Computed values

At the r²SCAN level, the (0001) surface of Y2N in R-3m shows a surface ionization energy of 3.79 eV.
At the r²SCAN level, Sr2HoReO6 in Fm-3m shows a reflectance (450 nm) of 13 %, a reflectance (550 nm) of 11 %, a reflectance (633 nm) of 9 % and a reflectance (650 nm) of 9 %.
According to r2SCAN+rVV10, Sn4BiTe5 in I4/m has a states at the Fermi level of 0.47 per eV per atom.
At the r2SCAN+rVV10 level, the (001) surface of caesium tetrachloroaluminate (CsAlCl4) in Pnma (outermost layer Cl, subsurface Cl and CsCl2) shows a filled surface states above valence top of 0.17 eV and a tensile surface stress averaged over directions of 0.1 N/m.
At the r2SCAN + spin-orbit coupling level, Fe3Rh2Pd in P4/mmm shows a magnetic anisotropy constant of 0.49 MJ/m³, a magnetic anisotropy energy of 0.083 meV per magnetic atom, a magnetic anisotropy field of 0.70 T, a magnetic hardness parameter of 0.45, a bound on the energy product of 586 kJ/m³ and a spin magnetisation of 1.75 T.
At the r²SCAN level, benitoite-type barium zirconium trisilicate (remark: signs depend on the cell's orientation) shows a Pockels coefficient (r22) of -1.46 pm/V.
At the r²SCAN level, Ru2CaBaGe2 in P4mm shows an electrons per atom (filled shells, Ba 5p) of 5.9, a band centre from the Fermi level (filled shells, Ba 5p) of -13.71 eV, an electrons per atom (filled shells, Ru 4d) of 7.7, a band centre from the Fermi level (filled shells, Ru 4d) of -2.03 eV, an electrons per atom (filled shells, Ge 4s) of 1.5 and a band centre from the Fermi level (filled shells, Ge 4s) of -8.79 eV.
According to r2SCAN+rVV10, Ag4Ni in Immm has a volume of 15.6 Å³/atom.
According to r2SCAN+U, Rb3VOF5 in I4mm has an energy of formation of -3.00 eV/atom.
At the r²SCAN level, Pd2Ge3 in P6_3/mmc shows a density of states within about 0.2 eV of the Fermi level of 0.337 states/eV per atom.
According to r²SCAN, YWN3 in R3c (remark: without LO-TO splitting) has a top optical phonon of 984 cm-1.
According to r2SCAN+rVV10, Cs2SeBr4Cl2 in I4/mmm (temp. 300 K) has a frequency below which heat is carried (50%) of 34 cm-1 and a frequency below which heat is carried (90%) of 248 cm-1.